Simulation summary

[DFT (r2SCAN)] Pd6GeSi2 (No. 189): average interband ε₂ between 800 and 2500 nm = 18
[DFT (r2SCAN)] La2Ni3InSi4 (No. 115): average interband ε₂ between 800 and 2500 nm = 23
[DFT (r2SCAN)] Ir2GeSb (Pmc21): average interband ε₂ between 800 and 2500 nm = 9.9
[DFT (r2SCAN)] Hf4CuN2 (Cmcm): average interband ε₂ between 800 and 2500 nm = 26
[DFT (r2SCAN)] V2Ru5P (Pbam): average interband ε₂ between 800 and 2500 nm = 45
[DFT (r2SCAN)] W3B2 (No. 127): average interband ε₂ between 800 and 2500 nm = 59
[DFT (r2SCAN)] Hf3ZrSb2P2 (P3m1): average interband ε₂ between 800 and 2500 nm = 35
[DFT (r2SCAN)] BaPdGe3 (No. 107): average interband ε₂ between 800 and 2500 nm = 28
[DFT (r2SCAN)] Ag5Au2Al (No. 55): average interband ε₂ between 800 and 2500 nm = 35
[DFT (r2SCAN)] HfCoNi2 (P4/mmm): average interband ε₂ between 800 and 2500 nm = 22
[DFT (r2SCAN)] Zr5AgPb3 (No. 193): average interband ε₂ between 800 and 2500 nm = 27
[DFT (r2SCAN)] SrPt2Zn2 (No. 139): average interband ε₂ between 800 and 2500 nm = 50
[r2SCAN+rVV10] Pt2IrTe6 (P-31m): average interband ε₂ between 800 and 2500 nm = 29
[DFT (r2SCAN)] ScFe2Al10 (No. 63): average interband ε₂ between 800 and 2500 nm = 38
[DFT (r2SCAN)] NbVSi (No. 62): average interband ε₂ between 800 and 2500 nm = 42
[DFT (r2SCAN)] CaZnGa2Al (No. 119): average interband ε₂ between 800 and 2500 nm = 16